Calculated properties

SrPd₄Bi in #216 / r2SCAN / Pd–Pd nearest-neighbor distance: 2.73 Å / NN Pd–Bi separation: 3.22 Å / NN Sr–Pd separation: 3.22 Å
Zr4AuC3 in P63/mmc / r2SCAN / NN Zr–C separation: 2.27 Å / NN Zr–Au separation: 2.94 Å
Ca₂AlSi in #11 / r2SCAN / NN Al–Si separation: 2.53 Å / NN Ca–Si separation: 3.14 Å
AuClF in #2 / r²SCAN+rVV10 / NN Au–F separation: 1.94 Å / NN Au–Cl separation: 2.28 Å